- Ta4WTi2C7 (Cm): r2SCAN unit cell volume (Z = 2) 301.9 Å³
- SnCaO3 (P4mm): rigid-ion Morse (force field) unit cell volume 64.88 Å³, number of formula units Z 1, volume per atom 12.98 Å³